Formula & Space group & Method & Result \\
\hline
HfAgZn & P4/nmm & vdW-DF-cx & unit cell volume 103.6 Å³; number of atoms in the cell 6; volume per atom 17.26 Å³ \\
Ga2ZnGeO6 & R3 & hybrid DFT (HSE06) & conventional cell volume (hexagonal axes, Z = 3) 291.7 Å³ \\
Hf$_{3}$Ta$_{3}$In$_{2}$ & I4mm & hybrid DFT (HSE06) & cell volume V (16 atoms) 325.8 Å³ \\
CuAgSe$_{4}$O$_{10}$ & P$\bar{1}$ & r²SCAN+D4 & volume of the unit cell 232.9 Å³; number of atoms in the cell 16 \\
K$_{4}$GeO$_{3}$(NH$_{2}$)$_{2}$ & P2$_{1}$/c & DFT (r2SCAN) & unit-cell volume (Z = 4) 819.3 Å³ \\
Se & Pm$\bar{3}$m & WC & unit cell volume 21.70 Å³; number of atoms in the cell 1 \\
TaNi$_{3}$ & R$\bar{3}$m & DFT (r2SCAN) & cell volume (hexagonal axes) 432.8 Å³; number of formula units Z 9; volume per atom 12.02 Å³ \\
KPO3 & R3m & DFT-LDA & cell volume (hexagonal axes, Z = 3) 219.3 Å³; volume per atom 14.62 Å³ \\